Calculated properties

With r2SCAN, we obtain for α-K2AgF4 a site moments (Ag) of 0.57 μB.

With r2SCAN with HSE06 band edges, we obtain for interstitial O (O_{i}) in La4Zr3O12 (lanthanum zirconium oxide) [P1] (in the growth that favours it most) (remark: further charges may be stable) a formation energy with Fermi level at valence band top (charge 0) of 1.68 eV and a formation energy with Fermi level at valence band top (charge -2) of 4.54 eV.

With r2SCAN, we obtain for LiBi2NbO6 (lithium bismuth niobium oxide) [P2_1/c] a hole mass (harmonic mean over directions) of 0.965 m_e.

Calculations on Sr on Hf's site next to interstitial H in HfO2 [Pca21] with r2SCAN yield a transition level above valence band (-1/-3) of 3.29 eV.

With r2SCAN+rVV10 shifted to the HSE06 gap, we obtain for BiScS2 [P1] a calculated onset above band gap of 0.60 eV, an onset of direct absorption at 10 per μm of 2.22 eV, a direct absorption at 589 nm of 8.7 per μm and an efficiency of an ideal solar cell 0.5 μm thick by direct absorption of 11.8 %.

With r2SCAN, we obtain for NbPt6Zn intermetallic [P4/mmm] an absorption of a small sphere in water (400 to 700 nm) of 7.6 μm²/μm³ and an absorption of a small sphere in water (700 to 1350 nm) of 2.9 μm²/μm³.

Calculations on KC2N3 [P2_1/c] with HSE06 yield a calculated least direct gap of 5.09 eV and a calculated band gap with spin-orbit coupling of 5.01 eV.

Calculations on NdMgGa [P-62m] with r2SCAN yield an energy of formation of -0.56 eV per atom.

Calculations on Ta6W5Nb intermetallic [Immm] (-1% biaxial strain in the (001) plane) with r2SCAN yield a density of states within about 0.4 eV of the Fermi level of 0.829 states/eV per atom, an energy relative to the unstrained cell of 3.905 meV/atom and a mean in-plane stress, positive in tension of -3.583 GPa.

Calculations on GeSb4Se7 [P-3m1] with r2SCAN+rVV10 yield a bulk over shear modulus of 1.56, a longitudinal sound speed of 3.46 km/s, a transverse sound speed of 2.03 km/s, a mean sound speed of 2.25 km/s, a Debye temperature of 225 K and a minimum lattice thermal conductivity of 0.47 W/(m K).

With r2SCAN with HSE06 band edges, we obtain for a Sr-for-In substitution (Sr_{In}) in cubic In2O3 (site 8a at 0 0 0) a zero phonon line (electron capture at charge 0) of 1.68 eV, a relaxation energy (electron capture at charge 0) of 0.85 eV, a mean phonon energy (electron capture at charge 0) of 50 meV, a lower bound on the Huang Rhys factor (electron capture at charge 0) of 17.2, a classical barrier to nonradiative capture (electron capture at charge 0) of 0.20 eV and an emission peak if radiative (electron capture at charge 0) of 0.83 eV.

With the study of doping limits (r2SCAN+rVV10, against HSE06's band edges), we obtain for Ba2GeTe2S2 [P21/m] a n-type doping limit below the conduction-band bottom of -0.134 eV and a p-type doping limit above the valence-band top of -0.32 eV.

With r2SCAN+rVV10, we obtain for a W2B (001)/Cu (100) junction a work of separation of 4.71 J/m², a shortest distance across of 2.59 Å and a contact potential of 0.471 eV.

With r2SCAN, we obtain for Ti5Fe4Au intermetallic [P4/mmm] a nearest neighbours (Ti–Fe) of 2.55 Å and a nearest neighbours (Ti–Au) of 2.85 Å.

With r2SCAN, we obtain for Mg13Ir3 [R-3c] an interband ε2 (3 eV) of 13 and an interband ε2 (5 eV) of 4.2.

Calculations on LiCo(SO4)(OH) [P2_1/c] with r2SCAN+U shifted to the HSE06 gap yield a refractive index at 589 nm (nearly perpendicular to the ab plane) of 1.67, a refractive index at 589 nm (at 5° from a) of 1.67 and a refractive index at 589 nm (along b) of 1.68.

With r2SCAN, we obtain for Y2Rh2Ir3B4 (yttrium rhodium iridium boride) [Fmmm] (remark: metallic, and in good metals electrons carry most of the heat) a bulk over shear modulus of 2.02, a longitudinal sound speed of 5.75 km/s, a transverse sound speed of 3.14 km/s, a mean sound speed of 3.50 km/s, a Debye temperature of 436 K and a minimum lattice thermal conductivity of 1.2 W/(m K).

Calculations on ZrVO4 (zirconium vanadium oxide) [I4_1md] with r2SCAN+U yield a Curie temperature of 82 K, a mean field temperature of 120 K, a Curie Weiss temperature of 120 K, a magnon bandwidth of 118 meV, a spin wave stiffness of 156 meV Å² and an exchange stiffness of 0.92 pJ/m.

With r2SCAN+rVV10 shifted to the HSE06 gap, we obtain for Rb2NaPaTe4 [P2/m] a calculated onset above band gap of 0.20 eV, an onset of direct absorption at 10 per μm of 2.06 eV, a direct absorption at 589 nm of 9.5 per μm and an efficiency of an ideal solar cell 0.5 μm thick by direct absorption of 23.5 %.

Calculations on a Bi-for-Se substitution (Bi_{Se}) in ordered W0.25Mo0.75Se2 [P-6m2] with r2SCAN+rVV10, against HSE06's band edges yield a defect's donor level, below the conduction-band bottom of 1.25 eV, a defect's acceptor level, above the valence-band top of 0.31 eV and a defect's deepest level, from the nearer band edge of 0.31 eV.

With PET-OMat-S (machine-learned potential), we obtain for MgTaCo2 intermetallic [P4/mmm] (+1.6% biaxial strain in the (001) plane) a lowest optical phonon at the zone centre (negative if imaginary) of 138.4 cm⁻¹.

With r2SCAN, we obtain for the (111) surface of B2 MnZn [Pm-3m] (ending in half a plane of Zn over Mn) a surface energy of 1.69 J/m².

Calculations on ordered Ca3Mg0.5Zn0.5 [I4/mmm] with r2SCAN yield a volume of 35.4 Å³ per atom.

Calculations on Co2Mn3Fe(PO4)6 [P1] with r2SCAN+U yield an elastic constant (C24) of -10.4 GPa, an elastic constant (C25) of -7.9 GPa, an elastic constant (C26) of 25.0 GPa, an elastic constant (C34) of -11.2 GPa, an elastic constant (C35) of 12.7 GPa and an elastic constant (C36) of 7.7 GPa.

Calculations on KCdMnBr5 (potassium cadmium manganese bromide) [C2/c] with r2SCAN+U+rVV10 yield a mean electron mass of 0.50 electron masses.

With r2SCAN, we obtain for the 119Sn Mössbauer spectrum of Ti3Ni12Sn intermetallic [P4/mmm] an isomer shift against CaSnO3 or SnO2 (Sn) of 1.39 mm/s, a quadrupole splitting (Sn) of -0.22 mm/s, a field gradient Vzz (Sn) of 2.64 ×10²¹ V/m² and a field gradient's asymmetry (Sn) of 0.00.

With HSE06, we obtain for the vacancy-H pair (V_{Ga}–H_{i}) in zinc-blende GaAs (remark: v_Ga–H_i can rearrange into a lower defect; v_Ga can rearrange into a lower defect) a binding energy (positive if they attract) (v_Ga(-1) + H_i(+1) → v_Ga–H_i(0)) of 1.71 eV, a binding energy (positive if they attract) (v_Ga(-2) + H_i(+1) → v_Ga–H_i(-1)) of 1.95 eV and a binding energy (positive if they attract) (v_Ga(-3) + H_i(+1) → v_Ga–H_i(-2)) of 2.22 eV.

Calculations on NaAlH4 (sodium aluminum hydride) [Cmcm] with r2SCAN yield an electron density of states mass of 1.6 m_e, an effective density of conduction states at 300 K of 5.1e+19 per cm³, a distance to the next conduction band of 0.00 eV, a hole mass of 1.8 m_e, a hole density of states mass of 7.8 m_e and an effective density of valence states at 300 K of 5.5e+20 per cm³.

With PBEsol, we obtain for Ti2Pd3Pt3 intermetallic [R-3m] (1 + 1 superlattice) (remark: doubtful: the average over energy may be far from the value at the Fermi level itself, and can even change the other way) a density of states within about 0.4 eV of the Fermi level of 0.699 states/eV per atom.

With HSE06, we obtain for KSnVCl6 (potassium tin vanadium chloride) [P312] a calculated band gap of 1.73 eV.

Calculations on the (001) surface of BiCuO2 [P21/m] (slab: large) with the study of adsorption in HSE06 (starting from r2SCAN's structures) yield an adsorption energy of CO by HSE06 of -0.05 eV.

Calculations on Li3SmBi2 [P-3m1] with r2SCAN yield a states at the Fermi level of 0.026 per eV per atom.